First-principles data

Crystal	Space group	Case	Theory	Remark	Result
β-trisilicon tetranitride	No. 176	oxygen in an interstitial position complexed with a carbon-for-silicon substitution	r2SCAN meta-GGA	C_Si–O_i(0) can rearrange into a lower defect; C_Si–O_i can rearrange into a lower defect	binding energy E_b (positive means attraction) for C_{Si}⁰ + Oᵢ⁰ -> (C_{Si}-Oᵢ)⁰ 1.52 eV
alpha-aluminium oxide	-	hydrogen in an interstitial position complexed with a germanium-for-aluminum substitution	r2SCAN meta-GGA	-	binding energy E_b (positive means attraction) for Ge_{Al}⁺ + Hᵢ⁺ -> (Ge_{Al}-Hᵢ)²⁺ -0.43 eV; binding energy E_b (positive means attraction) for Ge_{Al}⁺ + Hᵢ⁻ -> (Ge_{Al}-Hᵢ)⁰ 1.45 eV; binding energy E_b (positive means attraction) for Ge_{Al}⁰ + Hᵢ⁻ -> (Ge_{Al}-Hᵢ)⁻ 1.60 eV; binding energy E_b (positive means attraction) for Ge_{Al}⁻ + Hᵢ⁻ -> (Ge_{Al}-Hᵢ)²⁻ 0.82 eV
monoclinic hafnium dioxide	No. 14	indium-for-hafnium substitution complexed with an aluminum-for-hafnium substitution	HSE06 hybrid DFT	the host may rearrange around Al_Hf–In_Hf(0)	binding energy E_b (positive means attraction) for Al_{Hf}⁰ + In_{Hf}⁰ -> (Al_{Hf}-In_{Hf})⁰ 1.75 eV
elemental silicon	-	chlorine in an interstitial position complexed with a substitutional germanium atom	r2SCAN meta-GGA	-	binding energy E_b (positive means attraction) for Ge_{Si}⁰ + Clᵢ⁺ -> (Ge_{Si}-Clᵢ)⁺ -0.02 eV
4H-SiC	P63mc	interstitial N next to interstitial O	HSE06 hybrid DFT	N_i–O_i can rearrange into a lower defect; N_i can rearrange into a lower defect	binding energy E_b (positive means attraction) for Nᵢ⁺ + Oᵢ⁺ -> (Nᵢ-Oᵢ)²⁺ 2.18 eV; binding energy E_b (positive means attraction) for Nᵢ⁻ + Oᵢ⁰ -> (Nᵢ-Oᵢ)⁻ 1.93 eV
aluminium nitride	-	beryllium-for-aluminum substitution complexed with a boron-for-aluminum substitution	HSE06 hybrid DFT	-	binding energy E_b (positive means attraction) for E_F at midgap -0.01 eV; binding energy E_b (positive means attraction) for E_F at the CBM -0.01 eV; binding energy E_b (positive means attraction) for neutral pair from neutral constituents 0.49 eV
hafnium zirconate	No. 7	missing oxygen atom complexed with a lanthanum-for-zirconium substitution, ordered arrangement of the alloy atoms	HSE06 hybrid DFT	the host may rearrange around La_Zr(+2)	binding energy E_b (positive means attraction) for Fermi level at the host's own trapped hole's level 0.59 eV
monoclinic ZrO2	P21/c	N on O's site next to interstitial F	HSE06 hybrid DFT	N_O–F_i can rearrange into a lower defect; F_i can rearrange into a lower defect	binding energy E_b (positive means attraction) for N_{O}⁻ + Fᵢ⁻ -> (N_{O}-Fᵢ)²⁻ -0.10 eV
β-gallia	-	titanium-for-gallium substitution complexed with a fluorine-for-oxygen substitution	PBE0	-	binding energy E_b (positive means attraction) for F_{O}⁺ + Ti_{Ga}⁺ -> (F_{O}-Ti_{Ga})²⁺ -0.61 eV; binding energy E_b (positive means attraction) for F_{O}⁺ + Ti_{Ga}⁰ -> (F_{O}-Ti_{Ga})⁺ 0.05 eV